DFT results

Task: estimate the r2SCAN result for CaRh2B2 (calcium rhodium boride) in Fddd, No. 70.
Answer: unscreened plasma energy ħω_pl 2.4 eV, root-mean-square Fermi velocity 0.45 ×10⁶ m/s, spin-summed density of states at the Fermi energy 0.15 per eV per atom, dimensionless electron–phonon coupling (EPC) strength λ 0.22, transport electron-phonon coupling constant 0.22 and energy below which phonons contribute 50% of the transport coupling constant λ_tr 24 meV

Q: What does r2SCAN give for MoRh2Zn intermetallic in P4/mmm, No. 123?
A: The unscreened plasma energy ħω_pl is 6.5 eV, the root-mean-square Fermi velocity is 0.63 ×10⁶ m/s, the electron–phonon coupling-weighted log-average phonon energy ħω_log is 17 meV, the λ-weighted rms phonon frequency √⟨ω²⟩ is 19 meV, the λ⟨ω²⟩ is 180 meV² and the median phonon energy weighted by α²F(ω)/ω is 17 meV.

Task: estimate the r2SCAN result for DyZn12 in I4/mmm.
Answer: unscreened plasma energy ħω_pl 5.9 eV, root-mean-square Fermi velocity 1.08 ×10⁶ m/s, spin-summed density of states at the Fermi energy 0.17 per eV per atom, dimensionless electron–phonon coupling (EPC) strength λ 0.28, transport electron-phonon coupling constant 0.30 and energy below which phonons contribute 50% of the transport coupling constant λ_tr 12 meV

Q: What does r2SCAN give for SmPd2Ga2 intermetallic in I4/mmm, No. 139?
A: The unscreened plasma energy ħω_pl is 5.5 eV, the root-mean-square Fermi velocity is 0.58 ×10⁶ m/s, the spin-summed density of states at the Fermi energy is 0.64 per eV per atom, the dimensionless electron–phonon coupling (EPC) strength λ is 0.58, the transport electron-phonon coupling constant is 0.62 and the energy below which phonons contribute 50% of the transport coupling constant λ_tr is 9.9 meV.

Q: What does r2SCAN give for Pr3Ni4Ge4 in Immm?
A: The unscreened plasma energy ħω_pl is 3.7 eV, the root-mean-square Fermi velocity is 0.36 ×10⁶ m/s, the electron–phonon coupling-weighted log-average phonon energy ħω_log is 12 meV, the λ-weighted rms phonon frequency √⟨ω²⟩ is 15 meV, the λ⟨ω²⟩ is 140 meV² and the median phonon energy weighted by α²F(ω)/ω is 13 meV.

Task: estimate the PBEsol + SOC result for Hf6GaBi2 in P-62m.
Answer: unscreened plasma energy ħω_pl 1.9 eV, root-mean-square Fermi velocity 0.32 ×10⁶ m/s, spin-summed density of states at the Fermi energy 0.31 per eV per atom, dimensionless electron–phonon coupling (EPC) strength λ 0.16, transport electron-phonon coupling constant 0.17 and energy below which phonons contribute 50% of the transport coupling constant λ_tr 13 meV

Task: estimate the r2SCAN result for TbCoSi2 (terbium cobalt silicide) in Cmcm, No. 63.
Answer: unscreened plasma energy ħω_pl 4.7 eV, root-mean-square Fermi velocity 0.57 ×10⁶ m/s, spin-summed density of states at the Fermi energy 0.42 per eV per atom, dimensionless electron–phonon coupling (EPC) strength λ 0.48, transport electron-phonon coupling constant 0.49 and energy below which phonons contribute 50% of the transport coupling constant λ_tr 16 meV

Task: estimate the r2SCAN result for HfZnGaAl intermetallic in Pmmm, No. 47.
Answer: Drude plasma frequency in the a direction 6.2 eV, plasma energy ħω_p in the b direction 5.9 eV and c-axis plasma frequency 5.9 eV

Q: What does r2SCAN give for Sc4HfN4 (scandium hafnium nitride) in R-3m, No. 166?
A: The unscreened plasma energy ħω_pl is 3.7 eV, the root-mean-square Fermi velocity is 0.42 ×10⁶ m/s, the spin-summed density of states at the Fermi energy is 0.37 per eV per atom, the dimensionless electron–phonon coupling (EPC) strength λ is 0.37, the transport electron-phonon coupling constant is 0.41 and the energy below which phonons contribute 50% of the transport coupling constant λ_tr is 39 meV.

Task: estimate the PBEsol + SOC result for LaOsGe3 (lanthanum osmium germanide) in I4mm, No. 107.
Answer: Drude plasma frequency in the a direction 3.1 eV and c-axis plasma frequency 4.4 eV